Formula	Space group	Method	Result
12L-perovskite Ba₄CeIr₃O₁₂	-	r2SCAN	energy above hull (E_hull) 0.0 meV/atom; cohesive energy 5.65 eV/atom; total density of states (TDOS) at EF 0.33 per eV per atom; bare Sommerfeld coefficient 15.4 mJ/(mol K²); theoretical density 8.18 g/cm3; formation energy per atom including spin-orbit coupling -2.283 eV/atom
TiAgZnIn	P4mm	r2SCAN	energy above hull (E_hull) 61 meV/atom; cohesive energy 3.00 eV/atom; total density of states (TDOS) at EF 0.31 per eV per atom; bare Sommerfeld coefficient 2.88 mJ/(mol K²); theoretical density 7.99 g/cm3